Simulation summary

1. LaBiGeO5 (Pbca): r2SCAN meta-GGA electron effective mass along [001] 0.57 m_0, electron effective mass along the a axis 0.57 m_0, electron effective mass along the b axis 0.65 m_0